Calculated properties

* P63/mmc CuAlO2(10-10) on Fd-3m Ge(100): r2SCAN+rVV10 work of separation 0.68 J/m², shortest distance across 2.02 Å, interface dipole -0.31 eV
* PdLa2Ge [Amm2]: r²SCAN plasma frequency 1.80 eV, rms Fermi velocity 3.22 ×10⁵ m/s, resistivity times mean free path 54.0 ×10⁻¹⁶ Ω m², lowest plasma frequency 1.00 eV, highest plasma frequency 2.34 eV, resistivity times mean free path along best axis 35.1 ×10⁻¹⁶ Ω m²
* CoCaO3 [P-1]: r2SCAN+U elastic constant (C24) 0.1 GPa, elastic constant (C25) 12.6 GPa, elastic constant (C26) -9.2 GPa, elastic constant (C34) -7.5 GPa, elastic constant (C35) 40.0 GPa, elastic constant (C36) 5.2 GPa
* HoOCl [P4/nmm], holes: r2SCAN + SOC Seebeck coefficient at 300 K (doping 1e+18 per cm³) 602 μV/K, Seebeck coefficient at 300 K (doping 1e+19 per cm³) 408 μV/K, Seebeck coefficient at 300 K (doping 1e+20 per cm³) 238 μV/K, Seebeck coefficient at 300 K (doping 1e+21 per cm³) 128 μV/K